RaPbBr4 (space group P4/mmm) by r²SCAN+rVV10 => energy above the convex hull 54 meV/atom, atomization energy per atom 3.51 eV per atom, mass density 5.74 g cm⁻³, ΔHf (incl. SOC) -1.674 eV per atom